Calculated properties

- ordered Mg0.25Hg0.75S (space group I-42m): r2SCAN+rVV10 shear modulus μ 15 GPa, modulus of elasticity in tension 40 GPa
- BN0.923P0.077 (space group F-43m), random alloy: r²SCAN enthalpy of mixing 180.6 meV atom⁻¹, solid-solution interaction parameter W 5.086 eV per shared site, calculated density 3.45 g/cm3, volume in excess of the Vegard's law prediction 1.0 %
- Zr3CoNi (space group C2/m): r²SCAN real part of the relative permittivity at 633 nm -5.6, imaginary dielectric function ε2(633 nm) 23
- Y3In3UTe8 (space group R-3m): r2SCAN+rVV10 principal EFG component Vzz at the Y site 0.52 ×10²¹ V/m², electric field gradient asymmetry η at the yttrium nucleus 0.65, principal EFG component Vzz at the In site -0.88 ×10²¹ V/m², electric field gradient asymmetry η at the indium nucleus 0.12, magnitude of the In quadrupole coupling constant 16.5 MHz, maximum indium nuclear quadrupole resonance (NQR) frequency 2.74 MHz
- ε-TiO, (0001) biaxial strain, ε = +0.75%: r²SCAN DOS near EF (about ±0.2 eV) 0.113 states/eV per atom, energy difference ΔE with respect to the unstrained lattice 1.742 meV atom⁻¹, mean in-plane stress σ∥ (positive = tensile) 3.404 GPa
- AgPtF5 (space group C2/c): r2SCAN + spin-orbit coupling (remark: The undoped crystal's own electrons and holes change the coefficient by 10 μV/K or more up to 10²⁰ per cm³ at 600 K and up to 10²¹ at 900 K, and the second set's often at heavier doping and lower temperature too. Those values, of which some even have their sign reversed, hang on the gap, and on giving electrons and holes the same relaxation time. r2SCAN usually makes a gap too narrow. HSE06 gives these bands a gap of 1.82 eV; The holes are so heavy that they may hop rather than move in bands, which the calculation assumes) Seebeck coefficient S of the undoped material at 300 K -477 uV/K, Seebeck coefficient S of the undoped material at 600 K -397 uV/K, Seebeck coefficient S of the undoped material at 900 K -331 uV/K
- ordered Rb1.5Na0.5Se (space group Ibam): r2SCAN+rVV10 n(Rb 4p) per atom summed over filled states 6.0, normalized first moment of the occupied Rb 4p projected density of states about the VBM -10.86 eV, n(Se 4p) per atom summed over filled states 5.4, normalized first moment of the occupied Se 4p projected density of states about the VBM -0.43 eV
- Ba2SrSnS4 (space group Imma), mobile holes (h⁺): r2SCAN + spin-orbit coupling (S²σ/τ)_max at T = 300 K 24 ×10¹⁰ W/(m K² s), (S²σ/τ)_max at T = 600 K 43 ×10¹⁰ W/(m K² s), (S²σ/τ)_max at T = 900 K 45 ×10¹⁰ W/(m K² s)
- InSbS3 (space group Pnma), S vacancy (VS), 4c (0.0, 0.25, 0.88): r2SCAN+rVV10 with HSE06 band edges (remark: further charges may be stable) (2+/0) thermodynamic transition level above the valence band edge 1.63 eV, (2+/0) thermodynamic transition level below the conduction band edge 0.51 eV
- amorphous Al51Mg29Y20 oxynitride with 23% N: r2SCAN+rVV10 (remark: a learned potential made the glass) average Al Born effective charge Z* 2.52 e, average Mg Born effective charge Z* 2.00 e, average N Born effective charge Z* -2.33 e, average O Born effective charge Z* -2.06 e, average Y Born effective charge Z* 3.53 e
- In3Te2 (space group R-3m), (11-20) surface, 4.3-Å-thick slab: PET-MAD-S 1.6 (machine-learned potential) γ_surf 0.3 J/m2
- C28H40O2 (space group P-1): r2SCAN+rVV10 mean Bader charge on carbon atoms 0.06 e, mean Bader charge on hydrogen atoms 0.01 e, mean Bader charge on oxygen atoms -1.15 e
- Cs3TbAc2Se6 (space group C2/m): r2SCAN+rVV10 conduction-band effective mass along b 0.48 m_e, mn* at 5° to the bc-plane normal 0.49 m_e, electron effective mass me* at 5° from c 0.59 m_e
- hcp Lu, (11-20) biaxial strain, ε = +1%: PET-OMat-S (machine-learned potential) (remark: without LO-TO splitting) highest phonon wavenumber at q = 0 (without LO–TO splitting) 110 cm-1
- BaAg2AuBr8 (space group P-1): r2SCAN+rVV10 mean Bader charge on silver atoms 0.60 e, mean Bader charge on barium atoms 1.61 e, mean Bader charge on gold atoms 0.52 e, mean Bader charge on bromine atoms -0.42 e
- C17H14BrNO4 (space group P-1): r2SCAN+rVV10 n(C 2p) per atom summed over filled states 2.7, normalized first moment of the occupied C 2p projected density of states about the VBM -5.34 eV, n(H 1s) per atom summed over filled states 0.6, normalized first moment of the occupied H 1s projected density of states about the VBM -6.17 eV, n(O 2p) per atom summed over filled states 4.4, normalized first moment of the occupied O 2p projected density of states about the VBM -4.68 eV
- Cu2CdGeSe3S (space group Cm), Cd vacancy, in the growth that favours it most: r2SCAN with HSE06 band edges defect formation energy with EF halfway between the VBM and CBM 1.10 eV
- Rb2V3O8 (space group P4bm): r2SCAN+U volume per atom 17 A^3/atom
- LaNbO4 (22-1) (C2/c)/InSe (0001) (P-6m2) junction: r2SCAN+rVV10 with HSE06 band edges band offset VBM(LaNbO4) − VBM(InSe) -2.24 eV, band offset CBM(LaNbO4) − CBM(InSe) 1.92 eV
- CuHg2ScTe4 (space group Cm): PBEsol transverse acoustic velocity vT in polycrystalline form 1.189 km/s, elastic-constant Debye temperature TD 126.6 K
- Na2Rh (space group Fm-3m), P = 2 GPa: TASK (remark: doubtful: the run may have ended in a false, metastable or unconverged electronic or spin state) DOS near EF (about ±0.2 eV) 1.761 states/eV per atom, average band velocity magnitude at EF 1.423 10⁵ m/s, largest atomic spin magnetic moment 0.001 Bohr magnetons
- double perovskite Ba2MnMoO6, (110) surface, terminated by 2 O over Ba2MnMoO2: r2SCAN+U γ_surf 0.9 J/m2
- Al2Se3 (space group Cc), Br-for-Se substitution (BrSe), 4a site at (0.14, 0.42, 0.36): r2SCAN+rVV10 with HSE06 band edges FWHM at 300 K of the luminescence from hole capture by a centre of charge -1 0.51 eV
- Ba3BiO6 (space group P2_1/c): r²SCAN principal EFG component Vzz at the Bi site -9.84 ×10²¹ V/m², electric field gradient asymmetry η at the bismuth nucleus 0.53, magnitude of the Bi quadrupole coupling constant 100 MHz, maximum bismuth nuclear quadrupole resonance (NQR) frequency 16.3 MHz
- W2C (space group P-31m), uniaxially strained by -0.8% along [0001]: PBEsol calculated band-gap energy 0.0 eV; vs experiment: unstrained W2C (orthorhombic, Pbcn): band gap 0 eV (metallic, no gap)
- cubic double perovskite Sr2AlSbO6: derived from r2SCAN, and from the RPA on the lowest face (on RPBE's orbitals, with r2SCAN's relaxation) Griffith fracture toughness (RPA) 0.92 MPa √m
- ordered Mg0.5Cd0.5SnSb2 (space group I-4): SevenNet-l3i5 (machine-learned potential) softest optical mode frequency at q = 0 (negative if unstable) 28.11 cm-1
- Hf5Fe4Rh (space group P4/mmm): r²SCAN average QTAIM atomic volume of Hf 13.9 Å^3, average QTAIM atomic volume of Fe 17.1 Å^3, average QTAIM atomic volume of Rh 20.6 Å^3
- LaMg3As3 (space group Pnma): r²SCAN normalized first moment of the occupied As 4p projected density of states about the VBM -1.99 eV
- CsMgPO4 (space group P2_1/c): HSE06 calculated smallest direct gap 6.49 eV, bandgap calculated with spin–orbit coupling (SOC) 6.43 eV
- Ag2PbPuCl8 (space group P-1): r2SCAN+rVV10 conduction-band effective mass at 10° from [110] 17 m_e, electron effective mass me* at 13° from c 48 m_e
- C12H24Br2FeN24O6 (space group P-1): r2SCAN+rVV10 average QTAIM atomic volume of Fe 8.0 Å^3, average QTAIM atomic volume of C 8.6 Å^3, average QTAIM atomic volume of O 17.4 Å^3, average QTAIM atomic volume of N 12.3 Å^3, average QTAIM atomic volume of H 3.6 Å^3, average QTAIM atomic volume of Br 40.9 Å^3